crystal, space group, method, remark, result
monoclinic O4WZn, -, RPBE, it relaxed far from the starting structure, volume of the conventional unit cell 178.7 Å³; number of formula units Z 2
Mg2NiRh, Fm-3m, DFT-r2SCAN, -, volume of the unit cell 226.9 Å³; number of atoms in the cell 16
Zn2O, P-4m2, DFT-r2SCAN, -, cell volume V 989.8 Å³; number of atoms in the cell 78
Sc2SnO2, I4/mmm, DFT-r2SCAN, -, unit cell volume (10 atoms) 170.5 Å³
Pd2Zn3, P-3m1, DFT-PBEsol, -, volume of the unit cell 78.03 Å³; number of formula units Z 1; volume per atom 15.61 Å³
Sc2GeTe, R3m, PET-OMat-S (machine-learned potential), -, "volume of the conventional unit cell (hexagonal axes, 12 atoms) 286.1 Å³"
orthorhombic AsMoO6Rb, No. 70, DFT-r2SCAN, -, unit-cell volume (Z = 16) 2324 Å³
zircon-type AsO4Y, -, DFT (LDA), -, unit-cell volume (Z = 4) 307.5 Å³
monoclinic Pt2SSe3, No. 11, DFT (LDA), -, cell volume 229.3 Å³; number of formula units Z 2; volume per atom 19.10 Å³
CaAsF5, P21/c, DFT-r2SCAN, -, volume of the conventional unit cell 400.4 Å³; number of atoms in the cell 28
monoclinic Co2FeRuS5, No. 12, r2SCAN+rVV10, -, unit cell volume 541.1 Å³; number of formula units Z 4
cubic PdSn2, No. 225, DFT-PBEsol, -, unit cell volume (12 atoms) 267.1 Å³